With r²SCAN+rVV10, we obtain for tetragonal NbP(001) on a tetragonal Ga2Te5(101) substrate a shortest distance across of 2.75 Å.
With r²SCAN+rVV10, we obtain for orthorhombic Ba2In2O5(100) on a cubic PbSe(100) substrate a shortest distance across of 2.15 Å.
With r²SCAN+rVV10, we obtain for monoclinic ZrTe3(001) on a trigonal Nd2O2Se(01-11) substrate a shortest distance across of 3.43 Å and an interface dipole of -0.10 eV.
Calculations on cubic ErMg(100) on a tetragonal BaSrTi2O6(110) [perovskite (100)] substrate with r²SCAN+rVV10 yield a shortest distance across of 2.21 Å and an interface dipole of -0.94 eV.
Calculations on cubic ZnSe(110) on a hexagonal SrTa4O11(11-20) substrate with r²SCAN+rVV10 yield a shortest distance across of 1.88 Å.
Calculations on cubic Pt(111) on a rhombohedral BaSnF6(11-20) substrate with r²SCAN+rVV10 yield a shortest distance across of 2.50 Å and an interface dipole of 0.37 eV.
With r²SCAN+rVV10, we obtain for cubic Pd(100) on a cubic MgO(100) substrate a shortest distance across of 2.29 Å and an interface dipole of 1.62 eV.
Calculations on tetragonal WSi2(001) on a cubic Ag2MoO4(110) substrate with r²SCAN+rVV10 yield a shortest distance across of 1.65 Å and an interface dipole of -0.58 eV.
Calculations on cubic HfIr3(111) on a rhombohedral KLaTe2(01-12) substrate, lattice match 2 with r²SCAN+rVV10 yield a shortest distance across of 2.66 Å and an interface dipole of -0.258 eV.
With r²SCAN+rVV10, we obtain for P41212 SiO2(100) on R3m BaTiO3(11-20) a shortest distance across of 1.60 Å.
With r²SCAN+rVV10, we obtain for tetragonal ZrSiS(001) on an orthorhombic AlGaN2(010) [wurtzite (10-10)] substrate a shortest distance across of 1.77 Å and an interface dipole of 0.524 eV.
With r²SCAN+rVV10, we obtain for cubic YPt2(110) on a monoclinic Al2O3(100) substrate a shortest distance across of 2.28 Å and an interface dipole of 1.29 eV.